First-principles data

SevenNet-0 (machine-learned potential) predicts that C14 Laves phase Ru2Zr has a unit cell volume (Z = 4) of 201.0 Å³.
r2SCAN+rVV10 gives YSbSe3 (#11) a unit cell volume (10 atoms) of 283.6 Å³ and a volume per atom of 28.36 Å³.
r2SCAN meta-GGA predicts that HgSrC2O6 (#148) has a unit cell volume (hexagonal axes) of 402.2 Å³ and a number of formula units Z of 3.
PET-MAD-S 1.6 (machine-learned potential) predicts that TiHfSr2O6 (#225) has a unit cell volume of 515.6 Å³ and a number of atoms in the cell of 40.
PET-OMat-S (machine-learned potential) gives VIn2F6 (#12) a unit cell volume of 340.4 Å³ and a number of formula units Z of 2.
r2SCAN meta-GGA gives La2Hf2O5Se2 (I4/mmm) a unit cell volume (Z = 2) of 408.7 Å³.
r2SCAN meta-GGA gives CoCaAgH6 (#216) a unit cell volume of 313.4 Å³ and a number of formula units Z of 4.
r2SCAN+rVV10 gives Pr2LiNaTe4 (#10) a unit cell volume of 256.2 Å³, a number of atoms in the cell of 8 and a volume per atom of 32.02 Å³.
r2SCAN+rVV10 predicts that Al2Te2Se (#36) has a unit cell volume of 1196 Å³, a number of atoms in the cell of 40 and a volume per atom of 29.91 Å³.
r2SCAN meta-GGA gives LaSc2Cu2Ga2 (R-3m) a unit cell volume (hexagonal axes, Z = 3) of 424.2 Å³ and a volume per atom of 20.20 Å³.
r2SCAN meta-GGA gives elpasolite-type GaK2NaF6 (#225) a unit cell volume of 554.5 Å³ and a number of atoms in the cell of 40.
r2SCAN+D3(BJ) gives VWGe (#129) a unit cell volume of 85.71 Å³, a number of atoms in the cell of 6 and a volume per atom of 14.29 Å³.
DFT (PBEsol) gives ZrS2 (Fd-3m) a unit cell volume of 1092 Å³ and a number of formula units Z of 16.
r2SCAN meta-GGA gives CdHg2K3F9 (#164) a unit cell volume of 269.1 Å³ and a number of atoms in the cell of 15.
DFT (PBE) predicts that Ho2NdO4I (#63) has a unit cell volume of 601.0 Å³ and a number of formula units Z of 4.
r2SCAN+U predicts that CuKO2 (#63) has a unit cell volume of 276.2 Å³ and a number of atoms in the cell of 16.
PET-OMat-S (machine-learned potential) predicts that InCdTi10 (#12) has a unit cell volume of 430.2 Å³, a number of formula units Z of 2 and a volume per atom of 17.92 Å³.
DFT-LDA predicts that AuAl3 (#221) has a unit cell volume (Z = 1) of 63.08 Å³ and a volume per atom of 15.77 Å³.
DFT (PBE) predicts that Ni2MnLa3Si7 (#38) has a unit cell volume of 467.5 Å³ and a number of formula units Z of 2.
WC predicts that Ga2Mg6N (#225) has a unit cell volume of 645.9 Å³ and a number of formula units Z of 4.
DFT (PBEsol) predicts that Zn3WTi4 (#123) has a unit cell volume of 121.4 Å³, a number of atoms in the cell of 8 and a volume per atom of 15.18 Å³.
SevenNet-0 (machine-learned potential) predicts that orthorhombic NiYO3 has a unit cell volume of 221.2 Å³ and a number of formula units Z of 4.
DFT-LDA predicts that BaO (P4/nmm) has a unit cell volume (Z = 2) of 76.29 Å³.
r2SCAN meta-GGA gives PtAgCuAl (Pmmm) a unit cell volume of 57.63 Å³ and a number of formula units Z of 1.
r2SCAN meta-GGA gives VTiCdO4 (#8) a unit cell volume of 156.0 Å³, a number of formula units Z of 2 and a volume per atom of 11.14 Å³.
HSE06 hybrid DFT gives Pb6Cd2TeSSe6 (I4mm) a unit cell volume of 903.9 Å³, a number of atoms in the cell of 32 and a volume per atom of 28.25 Å³.
rVV10 predicts that triclinic rubrene (C42H28) (P-1) (remark: doubtful: the cell isn't fully relaxed) has a unit cell volume of 654.1 Å³ and a number of formula units Z of 1.
r2SCAN+rVV10 predicts that ZnMgO2 (#31) has a unit cell volume of 187.6 Å³ and a number of atoms in the cell of 16.
DFT (PBEsol) predicts that SnAg2MgSe4 (#121) has a unit cell volume of 428.1 Å³ and a number of atoms in the cell of 16.
DFT (PBEsol) predicts that SnSi5 (#156) has a unit cell volume (6 atoms) of 133.0 Å³.
r2SCAN meta-GGA gives SnAs2 (#164) a unit cell volume (Z = 1) of 67.59 Å³.
SCAN+rVV10 gives Zn3CdMg2Te6 (#156) a unit cell volume (Z = 1) of 368.7 Å³ and a volume per atom of 30.72 Å³.